Simulation summary

| crystal | space group | theory | result |
|---|---|---|---|
| Ta7Pt6 | R-3m | DFT-PBEsol | unit cell volume (hexagonal axes) 643.5 Å³; number of formula units Z 3 |
| B1 PbTe | - | rev-vdW-DF2 | unit cell volume 287.7 Å³; number of atoms in the cell 8 |
| CuAl | Pm-3m | DFT-PBEsol | unit cell volume (Z = 1) 25.92 Å³ |
| RhIr2NbO8 | No. 44 | MACE-MPA-0 (machine-learned potential) | unit cell volume (Z = 2) 274.1 Å³ |
| ZrVC2 | No. 123 | MACE-MPA-0 (machine-learned potential) | unit cell volume (4 atoms) 44.60 Å³ |
| InGaAsSb | No. 160 | DFT-PBEsol | unit cell volume (hexagonal axes) 340.9 Å³; number of atoms in the cell 12 |
| PbGe4S5 | I4/mmm | DFT-PBEsol | unit cell volume (Z = 2) 415.3 Å³; volume per atom 20.76 Å³ |
| MgNiPtGa | No. 119 | DFT-r2SCAN | unit cell volume (Z = 2) 110.7 Å³; volume per atom 13.84 Å³ |
| In3Al3N4P2 | P3m1 | DFT-r2SCAN | unit cell volume 191.6 Å³; number of formula units Z 1 |
| cubic BaBiO3 | No. 225 | revTPSS | unit cell volume (Z = 8) 674.7 Å³ |
| Na4Sc3InSi8O24 | No. 3 | DFT-r2SCAN | unit cell volume (Z = 1) 458.4 Å³ |
| AuPdSn2 | No. 164 | PET-OMAD-S (machine-learned potential) | unit cell volume (Z = 1) 83.52 Å³ |